Simulation summary

CsRu2As2 (space group I4/mmm), (101) surface, 3.9 Å film by PBEsol+DMFT -> electronic specific-heat coefficient γ 29.950 mJ/(mol K²)
L11 PdPt by PBEsol+DMFT -> electronic specific-heat coefficient γ 8.358 mJ/(mol K²)
tetragonal Al4 Co2 Rh1 Ru1 (space group I4/mmm, no. 139) by PBEsol+DMFT -> electronic specific-heat coefficient γ 5.600 mJ/(mol K²)
tetragonal Ba1 Ga2 Ge1 Mn1 (space group P4/mmm, no. 123), +2.4% biaxial strain in the (100) plane by PBEsol+DMFT -> electronic specific-heat coefficient γ 8.610 mJ/(mol K²)
tetragonal Co4 Fe1 Ga5 (space group P4/mmm, no. 123) by PBEsol+DMFT -> electronic specific-heat coefficient γ 16.35 mJ/(mol K²)
Bi2 Ni3 Te2, slab model of the (001) surface, about 12 Å thick (on the ordered crystal's own axes), with P for the outermost Bi by PBEsol+DMFT -> electronic specific-heat coefficient γ 15.442 mJ/(mol K²)
ScZr2NbC4 (space group Imma) by PBEsol+DMFT -> electronic specific-heat coefficient γ 3.056 mJ/(mol K²)
HfFeNiSi2 (space group I-4m2), -2.4% uniaxial strain along [001] by PBEsol+DMFT -> electronic specific-heat coefficient γ 12.620 mJ/(mol K²)
ZrVGe (space group I4/mmm), (001) surface, 7.2 Å film by PBEsol+DMFT -> electronic specific-heat coefficient γ 8.793 mJ/(mol K²)
Lu2IrCo (space group P4/mmm), on the lattice of Sc2IrCo by PBEsol+DMFT -> electronic specific-heat coefficient γ 6.892 mJ/(mol K²)
cubic Ba1 Fe2 N6 Sr1 (space group Fm-3m, no. 225) by PBEsol+DMFT -> electronic specific-heat coefficient γ 33.51 mJ/(mol K²)
tetragonal Al2 Fe1 Hf2 Ir2 Mn1 (space group P-4m2, no. 115) by PBEsol+DMFT -> electronic specific-heat coefficient γ 42.928 mJ/(mol K²)
tetragonal Al1 Cd3 Ni4 (space group I4/mmm, no. 139) by PBEsol+DMFT -> electronic specific-heat coefficient γ 14.120 mJ/(mol K²)
tetragonal Au2 Mg1 Mo1 (space group P4/mmm, no. 123) by PBEsol+DMFT -> electronic specific-heat coefficient γ 5.804 mJ/(mol K²)
tetragonal Cr1 N4 Ta4 W3 (space group I4mm, no. 107), +1.5% biaxial strain in the (001) plane by PBEsol+DMFT (remark: doubtful: the k-mesh, or the interpolation on it, may be too coarse) -> electronic specific-heat coefficient γ 8.26 mJ/(mol K²)
orthorhombic Co1 Mo1 Ti1 W1 (space group Imm2, no. 44), +1% uniaxial strain along [010], other dimensions held by PBEsol+DMFT -> electronic specific-heat coefficient γ 15.892 mJ/(mol K²)